{"formula": "Zr₃Cu₂NiGa₃", "sg": "P-62m, hexagonal", "xc": "PBEsol+DMFT", "electronic heat capacity coefficient [mJ/(mol K²)]": 10.431}
{"formula": "L11 PtCu", "sg": "R-3m", "xc": "r2SCAN", "constant-volume heat capacity at 50 K [J/(mol K)]": 17.2, "constant-volume heat capacity at 100 K [J/(mol K)]": 35.4, "constant-volume heat capacity at 200 K [J/(mol K)]": 45.4, "constant-volume heat capacity at 298 K [J/(mol K)]": 47.8, "constant-volume heat capacity at 600 K [J/(mol K)]": 49.4, "constant-volume heat capacity at 1000 K [J/(mol K)]": 49.6}
{"formula": "CoRhSb₂", "sg": "Pnnm, orthorhombic", "xc": "r2SCAN", "hull distance [meV atom⁻¹]": 128, "atomization energy per atom [eV per atom]": 4.07, "total DOS at the Fermi energy [per eV per atom]": 0.51, "unrenormalised electronic heat capacity coefficient [mJ/(mol K²)]": 4.76, "theoretical density [g cm⁻³]": 9.26, "ΔEf with SOC [eV per atom]": -0.245}
{"formula": "K₃Fe₂Se₄", "sg": "Pnma, orthorhombic", "xc": "r²SCAN+rVV10", "vibrational entropy at 50 K [J/(mol K)]": 53.1, "vibrational entropy at 100 K [J/(mol K)]": 142.2, "vibrational entropy at 200 K [J/(mol K)]": 270.9, "vibrational entropy at 298 K [J/(mol K)]": 354.6, "vibrational entropy at 600 K [J/(mol K)]": 508.5, "vibrational entropy at 1000 K [J/(mol K)]": 621.9}
{"formula": "Ca₂BiInO₆", "sg": "R-3, rhombohedral", "xc": "r2SCAN", "constant-volume heat capacity at 50 K [J/(mol K)]": 39, "constant-volume heat capacity at 100 K [J/(mol K)]": 97, "constant-volume heat capacity at 200 K [J/(mol K)]": 169, "constant-volume heat capacity at 298 K [J/(mol K)]": 204, "constant-volume heat capacity at 600 K [J/(mol K)]": 236, "constant-volume heat capacity at 1000 K [J/(mol K)]": 244}
{"formula": "TaNbNi", "sg": "Fddd", "xc": "r2SCAN", "hull distance [meV atom⁻¹]": 18, "atomization energy per atom [eV per atom]": 6.54, "total DOS at the Fermi energy [per eV per atom]": 1.15, "unrenormalised electronic heat capacity coefficient [mJ/(mol K²)]": 8.10, "theoretical density [g cm⁻³]": 11.86, "ΔEf with SOC [eV per atom]": -0.198}
{"formula": "Fe₃Pd₂", "sg": "P4/mmm, tetragonal", "xc": "r2SCAN", "hull distance [meV atom⁻¹]": 13, "atomization energy per atom [eV per atom]": 4.53, "total DOS at the Fermi energy [per eV per atom]": 0.63, "unrenormalised electronic heat capacity coefficient [mJ/(mol K²)]": 7.40, "theoretical density [g cm⁻³]": 9.44}
{"formula": "VZr₂CN₂", "sg": "Imm2, orthorhombic", "xc": "PBEsol+DMFT", "electronic heat capacity coefficient [mJ/(mol K²)]": 14.028}